Simulation summary

[r2SCAN+rVV10] orthorhombic ordered GaAl2O5 (space group Pnnm): unit cell volume (32 atoms) = 382.4 Å³, volume per atom = 11.95 Å³
[DFT (PBEsol)] tetragonal lanthanum rhodium zinc carbide La2RhZnC (space group P4/mmm): unit cell volume (5 atoms) = 107.1 Å³
[r2SCAN meta-GGA] Ca2Cu4GaSi3 (space group P4mm): unit cell volume (Z = 1) = 164.1 Å³, volume per atom = 16.41 Å³
[r2SCAN+rVV10] Na3Au(N3)2 (space group P-3m1): unit cell volume (Z = 1) = 160.2 Å³
[r2SCAN+rVV10] tetragonal barium copper gold antimonide Ba2CuAu3Sb4 (space group P-4m2): unit cell volume (10 atoms) = 257.4 Å³, volume per atom = 25.74 Å³
[DFT (PBEsol)] Cs2Na2HfS4 (space group C222): unit cell volume (Z = 2) = 595.9 Å³, volume per atom = 33.10 Å³
[BEEF-vdW] orthorhombic tungsten manganese silicide WMn2Si (space group Cmmm): unit cell volume = 97.82 Å³, number of formula units Z = 2
[LAK] rock-salt SnTe (space group Fm-3m): unit cell volume (8 atoms) = 279.8 Å³
[r2SCAN+D3(BJ)] orthorhombic ordered Ta1.5Nb1.5S2 (space group Amm2): unit cell volume = 344.8 Å³, number of atoms in the cell = 20
[PET-OMat-S (machine-learned potential)] rhombohedral ordered Ru3Ge0.5Si0.5 (space group R-3m): unit cell volume (hexagonal axes, 24 atoms) = 336.9 Å³, volume per atom = 14.04 Å³
[OFR2] KSbTe2 (space group R3m): unit cell volume (hexagonal axes) = 416.9 Å³, number of atoms in the cell = 12
[r2SCAN meta-GGA] triclinic indium molybdenum oxide In2MoO3 (space group P1): unit cell volume = 827.3 Å³, number of atoms in the cell = 54
[r2SCAN meta-GGA] orthorhombic Zn2InPN4 (space group Pmn2_1): unit cell volume (16 atoms) = 184.2 Å³
[SCAN] hexagonal Ru-Pt-Ni compound Ru2PtNi (space group P-6m2): unit cell volume (Z = 1) = 51.90 Å³
[r2SCAN meta-GGA] orthorhombic terbium rhodium oxide TbRhO3 (space group Pnma): unit cell volume = 229.2 Å³, number of formula units Z = 4
[r2SCAN+rVV10] triclinic NbWO2Cl4 (space group P-1): unit cell volume (Z = 2) = 311.5 Å³, volume per atom = 19.47 Å³
[DFT (PBEsol)] orthorhombic Hf-Zn compound HfZn5 (space group Cmmm): unit cell volume = 181.3 Å³, number of atoms in the cell = 12, volume per atom = 15.11 Å³
[r2SCAN+U] tetragonal thallium barium copper oxide Tl2Ba2CuO6 (space group I4/mmm): unit cell volume = 354.0 Å³, number of formula units Z = 2, volume per atom = 16.09 Å³
[GFN1-xTB (tight binding)] orthorhombic Ga2In3BN6 (space group Amm2): unit cell volume = 310.1 Å³, number of atoms in the cell = 24, volume per atom = 12.92 Å³
[r2SCAN+rVV10] rhombohedral cadmium nickel fluoride CdNiF6 (space group R-3): unit cell volume (hexagonal axes, Z = 6) = 659.0 Å³
[r2SCAN meta-GGA] cubic Ag4Br3I (space group Pm-3m): unit cell volume = 203.0 Å³, number of formula units Z = 1
[r2SCAN meta-GGA] NiPd2Cu5 (space group I4/mmm): unit cell volume = 195.8 Å³, number of formula units Z = 2
[r2SCAN meta-GGA] Tc2RuC (space group P-6m2): unit cell volume = 47.48 Å³, number of formula units Z = 1, volume per atom = 11.87 Å³
[DFT (PBEsol)] trigonal Hf-Nb-Al compound Hf3NbAl2 (space group P-3m1): unit cell volume = 111.8 Å³, number of formula units Z = 1
[DFT (PBE)] orthorhombic ordered In0.75Al0.25As (space group Pmm2): unit cell volume (8 atoms) = 223.9 Å³, volume per atom = 27.98 Å³
[PET-OMat-S (machine-learned potential)] orthorhombic Rh-Cu compound RhCu5 (space group Amm2): unit cell volume = 147.7 Å³, number of atoms in the cell = 12
[r2SCANh] trigonal calcium magnesium nitride CaMg2N2 (space group P-3m1): unit cell volume (5 atoms) = 64.95 Å³, volume per atom = 12.99 Å³
[DFT (PBEsol)] orthorhombic niobium titanium oxide NbTiO4 (space group Cmmm): unit cell volume (Z = 2) = 132.2 Å³
[DFT-LDA] hexagonal bismuth antimonide BiSb (space group P6_3mc): unit cell volume = 156.9 Å³, number of formula units Z = 2, volume per atom = 39.22 Å³
[r2SCAN meta-GGA] monoclinic calcium cadmium vanadium oxide CaCdVO4 (space group Cm): unit cell volume = 190.8 Å³, number of atoms in the cell = 14
[HSE06 hybrid DFT] Mg2AgAlS4 (space group Aem2): unit cell volume (32 atoms) = 705.6 Å³
[r2SCAN+rVV10] Ba2PI (space group R-3m): unit cell volume (hexagonal axes) = 478.8 Å³, number of formula units Z = 3, volume per atom = 39.90 Å³